Simulation summary

MACE-MPA-0 (machine-learned potential) run on orthorhombic PdY [Cmcm, No. 63] finished: volume of the conventional unit cell (Z = 4) = 183.1 Å³
r2SCAN+rVV10 run on CsTi2Sb2H [P4/mmm] finished: volume of the conventional unit cell = 149.8 Å³, number of atoms in the cell = 6
r2SCAN+rVV10 run on monoclinic Pt2Si2SO5 [Cm, No. 8] finished: volume of the conventional unit cell (20 atoms) = 283.8 Å³
r2SCAN run on orthorhombic BiIn5Mg2 [Pbam, No. 55] finished: volume of the conventional unit cell (Z = 2) = 406.7 Å³
r2SCAN run on tetragonal Sn5InTe4 [I4/mmm, No. 139] finished: volume of the conventional unit cell = 624.4 Å³, number of atoms in the cell = 20, volume per atom = 31.22 Å³
MACE-MPA-0 (machine-learned potential) run on CoPdSi [P4/nmm] finished: volume of the conventional unit cell (Z = 2) = 82.45 Å³
r2SCAN+rVV10 run on triclinic C3H10BaNO9P3 [P-1, No. 2] finished: volume of the conventional unit cell = 533.0 Å³, number of atoms in the cell = 54, volume per atom = 9.870 Å³
r2SCAN run on monoclinic Sc6AsS5 [C2/m, No. 12] finished: volume of the conventional unit cell (24 atoms) = 435.6 Å³
optB88-vdW run on argyrodite-type Ag7AsS6 finished: volume of the conventional unit cell = 1178 Å³, number of atoms in the cell = 56
PBEsol run on tetragonal AlAu6Zr [P4/mmm, No. 123] finished: volume of the conventional unit cell (Z = 1) = 138.7 Å³
SevenNet-l3i5 (machine-learned potential) run on rhombohedral GaP [R-3m, No. 166] finished: volume of the conventional unit cell (hexagonal axes) = 251.5 Å³, number of atoms in the cell = 12
rev-vdW-DF2 run on Eu3S4 [I-43d] finished: volume of the conventional unit cell = 614.6 Å³, number of atoms in the cell = 28